{"compound": "In4Se3S", "space_group": "P3m1", "method": "PBE+D3(BJ)", "cell volume [Å³]": 228.0, "number of formula units Z": 1}
{"compound": "IrSbSe4", "space_group": "P21/c", "method": "r2SCAN+rVV10", "conventional cell volume [Å³]": 565.2, "number of formula units Z": 4}
{"compound": "NiFeInO4", "space_group": "Pc", "method": "r2SCAN+U", "volume of the unit cell [Å³]": 164.8, "number of formula units Z": 2, "volume per atom [Å³]": 11.77}
{"compound": "ordered KSn0.5Ge0.5O2", "space_group": "C2", "method": "SevenNet-0 (machine-learned potential)", "unit cell volume (16 atoms) [Å³]": 284.2, "volume per atom [Å³]": 17.76}
{"compound": "Ta3Sb", "space_group": "P4/nmm", "method": "r2SCAN", "volume of the unit cell [Å³]": 164.3, "number of formula units Z": 2, "volume per atom [Å³]": 20.54}
{"compound": "Ba3BN3", "space_group": "P4/mmm", "method": "PBEsol", "volume of the conventional unit cell [Å³]": 142.9, "number of formula units Z": 1}
{"compound": "zincblende beryllium sulfide", "method": "PET-OMat-S (machine-learned potential)", "unit cell volume [Å³]": 116.0, "number of atoms in the cell": 8}
{"compound": "Rb3ScNb2O8", "space_group": "P-3m1", "method": "r2SCAN+rVV10", "cell volume [Å³]": 241.5, "number of formula units Z": 1}